Computed values

- cadmium zinc sulfide Cd2ZnS3 (Imm2), electrons: HSE06 with spin–orbit coupling highest power factor over relaxation time (300 K) 1.7 ×10¹⁰ W/(m K² s), highest power factor over relaxation time (600 K) 4.7 ×10¹⁰ W/(m K² s), highest power factor over relaxation time (900 K) 8.5 ×10¹⁰ W/(m K² s)
- V(110) bonded to corundum-type Al2O3(11−20): r2SCAN+rVV10 (remark: this method failed a lab check: a work of adhesion's change between two substrates) work of separation 2.59 J/m², work of adhesion (at most twice the metal's surface energy) 2.59 J/m², contact angle 96 degrees
- Sc4Ru3Pd intermetallic (P4/mmm): HSE06 computed band gap 0.00 eV
- lithium zirconium iridium silicide LiZrIrSi (F-43m): HSEsol computed smallest direct gap 2.793 eV, hole mass (harmonic mean over directions) 0.600 m_e
- VP(10-10)/AgYTe2(001) junction: r2SCAN+rVV10 shortest distance across 2.58 Å, interface dipole 0.36 eV
- In2Ti2O7 (C2/m), electrons: HSE06 with spin–orbit coupling Seebeck coefficient at 600 K (doping 1e+18 per cm³) -658 μV/K, Seebeck coefficient at 600 K (doping 1e+19 per cm³) -462 μV/K, Seebeck coefficient at 600 K (doping 1e+20 per cm³) -278 μV/K, Seebeck coefficient at 600 K (doping 1e+21 per cm³) -135 μV/K
- CuSn2 intermetallic (Pnnm), with the lattice vectors of AuSn2: r²SCAN computed band gap 0.00 eV
- AlCa2SbO6 (P2_1/c): r²SCAN elastic constant (C44) 134 GPa, elastic constant (C55) 118 GPa, elastic constant (C66) 89.9 GPa, elastic constant (C15) 6.6 GPa, elastic constant (C25) 6.5 GPa, elastic constant (C35) -10.8 GPa
- Ba3Ir2Zn intermetallic (P2_1/c): r²SCAN mean Bader basin volume (Ba) 30.8 Å³, mean Bader basin volume (Ir) 34.4 Å³, mean Bader basin volume (Zn) 27.1 Å³
- ZnWO3F2 (Cmcm), W on Zn's site: HSE06 (remark: further charges may be stable) transition level above valence band (+4/+3) 2.70 eV, transition level below conduction band (+4/+3) 2.34 eV, transition level above valence band (+3/+2) 3.45 eV, transition level below conduction band (+3/+2) 1.59 eV, transition level above valence band (+2/+1) 3.68 eV, transition level below conduction band (+2/+1) 1.36 eV
- potassium nickel oxide KNiO2 (C2/m): r²SCAN (remark: the magnetic order is undecided) largest atomic moment 0.68 μB, magnetisation 0.00 T, lead of parallel spins over the best other order -0.4 meV per magnetic atom
- BaMg2AgAu intermetallic (I4mm): r²SCAN daylight through a 10 nm film 35 %, width of hyperbolic range 0.00 eV, mean interband ε2 from 800 to 2500 nm 44